Q: What does r2SCAN with spin–orbit coupling give for Fe2CoGe (P4/mmm)?
A: The local orbital moment on Co for spin quantisation along the c axis is 0.074 Bohr magnetons and the orbital moment μL of Co for spins parallel to the a axis is 0.071 Bohr magnetons.

Task: estimate the r2SCAN+rVV10 result for melt-quenched amorphous Bi₀.₆₆Nb₀.₃₄O₁.₈₄ (remark: a learned potential made the glass).
Answer: specific heat capacity in the harmonic approximation at 500 K 0.325 J g⁻¹ K⁻¹ and specific heat capacity in the harmonic approximation at 600 K 0.334 J g⁻¹ K⁻¹

Q: What does HSE06 give for SrCd₂O₃ (No. 71)?
A: The calculated Eg (direct) is 2.02 eV and the calculated SOC-corrected band gap is 1.99 eV.

Q: What does r2SCAN+rVV10 give for Rb₂InHCl₆ (No. 8)?
A: The calculated band gap Eg is 4.00 eV.